Simulation summary

Within r²SCAN, monoclinic NpU2Na3N6 in C2/m, monoclinic is found to have a ΔE_f of -1.22 eV per atom.
Within r2SCAN+rVV10, orthorhombic CuIrHf in Cmcm, orthorhombic (-2.25% (010) biaxial strain) is found to have an atomic volume of 15.6 Å³ per atom.
Within PET-OMAD-S (machine-learned potential), trigonal WHf3Ti2C3 in P3m1, trigonal is found to have a lowest zone-centre optic mode frequency (negative when imaginary) of 34.28 cm^-1.
Within r2SCAN+rVV10, Cmcm TiSi2(021) on Pnma Sb2Se3(101) is found to have a shortest interatomic distance across the interface of 2.27 angstrom and an interface dipole Δ of 0.0327 eV.
Sr7Ga16CrTe16Se16 in P2 was studied in r²SCAN, where its ρ_calc equals 4.95 g/cm³, its E_compound − E_competing phases equals 41 meV per atom and its cohesive energy (E_coh) equals 3.44 eV per atom.
The (010) surface of AgGe2As3 in Cc (18.3 Å film) was studied in HSE, where its surface energy equals 0.55 J/m^2.
R-MnO2 (calculated at 300 K) was studied in r2SCAN+U, where its lattice thermal conductivity along the a axis within a single 100 nm grain equals 20 W/m-K, its κ_L along b in a single 100 nm grain equals 60 W/m-K and its intragranular κ_lat along the c axis (grain size 100 nm) equals 16 W/m-K.
Rb3PSe4 in I-43m (on the lattice of Rb3SbSe4) was studied in HSE, where its mean nearest-neighbor separation equals 2.679 angstrom and its ⟨d⟩ from the P site to its 4 NNs equals 2.220 angstrom.